{"compound": "TiNbC2", "space_group": "Pmm2, orthorhombic", "method": "HSE06 hybrid DFT", "volume [Å³ per atom]": 11.1}
{"compound": "Ni4SnSi3", "space_group": "Cmm2", "method": "DFT (PBEsol)", "volume [Å³ per atom]": 12.6}
{"compound": "Zr3Rh5", "space_group": "Cmcm, orthorhombic", "method": "r2SCAN meta-GGA", "volume [Å³ per atom]": 16.5}
{"compound": "La16Bi15InO48", "space_group": "R3", "method": "B3LYP", "volume [Å³ per atom]": 18.1}